Calculated properties

| Crystal | Symmetry | System | Theory | Result | expt. |
|---|---|---|---|---|---|
| La2GeMoO8 | I-4, No. 82 | element: Mo | r2SCAN, harmonic | r2SCAN frequency of the lowest optical mode at Γ (negative values denote imaginary frequencies) 76 1/cm; largest vibrational wavenumber at the Brillouin-zone centre (r2SCAN, LO shift omitted) 901 1/cm; r2SCAN minimum phonon frequency ω_min over cell-doubling modes (< 0 if imaginary) -37 1/cm; frequency of the leading phonon instability in r²SCAN (negative, 0 if no mode is unstable) -37 1/cm; max. phonon freq. (r2SCAN) 901 1/cm | - |
| TlAg3S2 | R-3m, No. 166 | - | HSE06 | total magnetic moment per atom 0.0 μB/atom | - |
| TaWC (11-20) surface | P3m1, No. 156 | 7.7 Å thin film | LDA | electronic density of states near the Fermi level (within about 0.2 eV) 0.753 states/eV per atom | - |
| CdSnPbCl6 | P312, No. 149 | - | LDA | transverse acoustic velocity v_T in polycrystalline form 1.480 km/s; elastic-constant Debye temperature T_D 168.0 K | - |
| Sr2ZnN2 | I4/mmm, No. 139 | +0.75% (001) biaxial strain | PBEsol | lowest optical phonon frequency at Γ (imaginary shown as negative) 110.4 1/cm; average lattice thermal conductivity at 300 K 5.704 W/(m·K); lattice contribution to the thermal conductivity normal to the c axis at 300 K 5.094 W/(m·K); c-axis lattice thermal conductivity at 300 K 6.924 W/(m·K); average κ_L at 300 K (isotopically pure) 5.815 W/(m·K) | - |
| LiSr2AuP2 | P-6m2, No. 187 | - | r2SCAN+rVV10 | E_form -1.1 eV/atom | - |
| InGaPAs | R3m | -1.5% biaxial strain in the (0001) plane | LDA | lowest optical phonon frequency at Γ (imaginary shown as negative) 52.71 1/cm | - |
| ScGaAlN3 | P3m1, No. 156 | - | PBEsol | E_form -1.2 eV/atom | - |
| LiCN | Pmmn | - | r2SCAN | density 1.53 g/cm³; E_hull (compound itself excluded from the hull) 352 meV per atom; crystal binding energy relative to isolated atoms 4.95 eV/atom | LiCN (orthorhombic, Pnma): density = 1.025 g/cm³ |
| TlFe2S2 | Cmmm, No. 65 | - | r2SCAN+rVV10 | cell volume per atom 19 Å³ per atom | - |
| vacancy-ordered double perovskite Cs2PdBr6 | Fm-3m, No. 225 | - | rev-vdW-DF2 | density 4.77 g/cm³; E_hull (compound itself excluded from the hull) -51 meV per atom | - |
| CaMn4Pd3O12 | Im-3, No. 204 | - | PBE | total magnetic moment per atom 0.0 μB/atom | - |